We ran DFT-PBE on RhGeS [P2₁/c, no. 14] and found that its calculated least direct gap is 0.68 eV. We ran r2SCAN+U on Cd₂Ni₃F₁₂ [R-3, no. 148] and found that its calculated least direct gap is 1.37 eV.